Simulation summary

r2SCAN run on monoclinic Hf2Co2Zn3 (space group C2/m) finished: Fermi-level density of states = 0.50 per eV per atom
r2SCAN+U run on Ca2ScCrO6 (space group P21/c) finished: Sc quadrupolar coupling constant C_Q (absolute value) = 14.7 MHz, highest nuclear quadrupole resonance frequency of scandium = 3.13 MHz, electric field gradient (EFG) V_zz at chromium nuclei = 7.01 ×10²¹ V/m², EFG asymmetry parameter η at the Cr site = 0.31, Cr quadrupolar coupling constant C_Q (absolute value) = 25.4 MHz, highest nuclear quadrupole resonance frequency of chromium = 12.9 MHz